- MnNi (Pmmn): PET-OMat-S (machine-learned potential) unit-cell volume 42.99 Å³, number of atoms in the cell 4, volume per atom 10.75 Å³
- Zr₁₅MgLi₄N₂₀ (I4/m): r2SCAN meta-GGA unit cell volume 925.6 Å³, number of atoms in the cell 80, volume per atom 11.57 Å³
- Au₃Nb₄ (P6/mmm): DFT-LDA cell volume V (7 atoms) 119.9 Å³
- ThY₃ (Pm3̄m): PET-MAD-S 1.6 (machine-learned potential) unit cell volume 129.9 Å³, number of atoms in the cell 4, volume per atom 32.48 Å³
- PaInRa₂O₆ (P4/mmm): r2SCAN meta-GGA cell volume V 166.9 Å³, number of atoms in the cell 10
- In2Ga2Al2SbN5 (C2): DFT (PBEsol) unit cell volume (48 atoms) 698.9 Å³
- Fe2Ni7 (P-62m): PET-OMat-S (machine-learned potential) conventional cell volume (9 atoms) 99.66 Å³
- RhCo5 (P4/mmm): r2SCAN meta-GGA conventional cell volume 68.85 Å³, number of atoms in the cell 6